Simulation summary

## Hf₂TaIn [P4/mmm, no. 123]
DFT-r2SCAN results
lightness in the CIE L*a*b* color space: 73
CIELAB a*: 2
b* value: -2
CIELAB chroma C*: 3

## Y₄Ge₃ [I-43d, no. 220]
DFT-r2SCAN results
lightness in the CIE L*a*b* color space: 73
CIELAB a*: -1
b* value: 8
CIELAB chroma C*: 8

## NiRhPd [I4mm, no. 107]
DFT-r2SCAN results
lightness in the CIE L*a*b* color space: 89
CIELAB a*: -2
b* value: 4
CIELAB chroma C*: 5

## Ta₃WMo₄ [P4/mmm, no. 123]
DFT-r2SCAN results
lightness in the CIE L*a*b* color space: 77
CIELAB a*: 3
b* value: 0.00
CIELAB chroma C*: 3